First-principles data

Hf2MnCo3 (R-3m) / r2SCAN / magnetisation 0.75 T / spin polarisation at Fermi level -21 %
PaCe3Tl3Se8 (R-3m, rhombohedral) / r2SCAN+rVV10 / magnetisation 0.095 T
Ta2AmBa3O9 (P-3m1, trigonal) / r2SCAN / magnetisation 0.35 T / spin polarisation at Fermi level 100 %
Co5Fe2 (R-3m, rhombohedral) / r2SCAN / magnetisation 2.25 T / spin polarisation at Fermi level -68 %
Pa2La2Se7 (Imm2, orthorhombic) / r2SCAN+rVV10 / magnetisation 0.079 T / spin polarisation at Fermi level 74 %
PuPa2Rb3O9 (P-3m1, trigonal) / r2SCAN / magnetisation 0.14 T
CuPtNi (I4mm, tetragonal) / r2SCAN / magnetisation 0.29 T / spin polarisation at Fermi level -60 %
VMnKCl6 (P312, trigonal) / r2SCAN+U+rVV10 / magnetisation 0.34 T
C9H20ClO3PV (P-1, triclinic) / r2SCAN+rVV10 / magnetisation 0.038 T
UCs2I4Br2 (P-1, triclinic) / r2SCAN+U / magnetisation 0.057 T
Fe13Si3 (Amm2, orthorhombic) / r2SCAN / magnetisation 2.03 T / spin polarisation at Fermi level -35 %
BaSr3Ag (Pm-3m) / r2SCAN / magnetisation 0.001 T / spin polarisation at Fermi level -10 %